First-principles data

formula	symmetry	functional	result
In2Al2PSb3	R3m	r2SCAN+D3(BJ)	volume of the unit cell (hexagonal axes) 704.4 Å³; number of formula units Z 3; volume per atom 29.35 Å³
YHSe2	P21/m	HSE06+D3	unit cell volume (Z = 2) 198.0 Å³
D019 Ti3In	P63/mmc	PET-OMat-S (machine-learned potential)	cell volume V (8 atoms) 145.5 Å³
RhSn	P63/mmc	DFT-PBEsol	cell volume V (4 atoms) 75.02 Å³; volume per atom 18.76 Å³
Cs4Mg3CoF12	R-3m	PBE+U	volume of the conventional unit cell (hexagonal axes) 988.2 Å³; number of formula units Z 3
chalcopyrite CdGeAs2	-	DFT-r2SCAN	unit cell volume (16 atoms) 404.9 Å³
wurtzite MgTe	-	revPBE+D3(BJ)	conventional cell volume (4 atoms) 129.3 Å³
testibiopalladite (PdSbTe)	-	r2SCAN+rVV10	cell volume V (12 atoms) 284.5 Å³
In5AlAsNSb4	Pm	DFT-PBE	cell volume 361.8 Å³; number of formula units Z 1; volume per atom 30.15 Å³
MnCoNiSb	F-43m	DFT-r2SCAN	unit cell volume 222.4 Å³; number of formula units Z 4
BeZn4S4Te	R3m	DFT-r2SCAN	cell volume (hexagonal axes, Z = 3) 606.7 Å³
Sc2Ti2MnPt5	Cmcm	DFT-r2SCAN	unit cell volume 673.6 Å³; number of atoms in the cell 40
Ca2WInO6	Fm-3m	PET-OMat-S (machine-learned potential)	cell volume 546.0 Å³; number of formula units Z 4
In4Se3S2	C2/m	PET-OMat-S (machine-learned potential)	conventional cell volume 462.7 Å³; number of formula units Z 2
Cs2Zn3N2Se	P6/mmm	MACE-MPA-0+D3(BJ) (machine-learned potential)	volume of the unit cell (Z = 1) 226.9 Å³
AuMg4	I4/mmm	optB88-vdW	unit cell volume (10 atoms) 206.7 Å³; volume per atom 20.67 Å³
Ba3SrSn4O8	P1	SevenNet-l3i5+D3(BJ) (machine-learned potential)	unit cell volume 307.4 Å³; number of formula units Z 1
AuAl	P-6m2	DFT-r2SCAN	cell volume 37.02 Å³; number of atoms in the cell 2
TiMo3S5Te3	P3m1	r2SCAN+D3(BJ)	unit cell volume (Z = 1) 248.3 Å³
SiGe2	P-3m1	PET-OMAD-S (machine-learned potential)	unit-cell volume (Z = 2) 130.4 Å³
Sr2BiF2	I4/mmm	r2SCAN+rVV10	unit cell volume 234.0 Å³; number of atoms in the cell 10
Mo3Rh	Pm-3n	rMS-RPBEl	unit cell volume (8 atoms) 121.5 Å³; volume per atom 15.18 Å³
GdB12	Fm-3m	MACE-MPA-0 (machine-learned potential)	unit cell volume 425.1 Å³; number of formula units Z 4
Fe2ZnAl	I4/mmm	DFT-r2SCAN	unit cell volume 101.8 Å³; number of atoms in the cell 8; volume per atom 12.72 Å³
B20 RuGe	P213	optB86b-vdW	conventional cell volume 114.9 Å³; number of formula units Z 4
Ac2Ga2Te	R-3m	r2SCAN+D4	volume of the conventional unit cell (hexagonal axes) 454.3 Å³; number of atoms in the cell 15; volume per atom 30.29 Å³
Ga3AsSb2	P3m1	DFT-r2SCAN	unit cell volume 161.0 Å³; number of formula units Z 1; volume per atom 26.83 Å³
C3H4N9O3Rb	P-1	r2SCAN+rVV10	cell volume V 910.4 Å³; number of atoms in the cell 80
AgCuAl2	P63mc	DFT-r2SCAN	volume of the conventional unit cell (Z = 2) 122.4 Å³
Ca2ZrTiN4	P4mm	DFT-HSE06	unit cell volume 117.0 Å³; number of atoms in the cell 8; volume per atom 14.62 Å³
scheelite-type LuVO4	I41/a	CHGNet 0.3.0+D3(BJ) (machine-learned potential)	unit cell volume 273.5 Å³; number of formula units Z 4
LiZnCr(PO4)2	P3	r2SCAN+U	unit cell volume (13 atoms) 146.0 Å³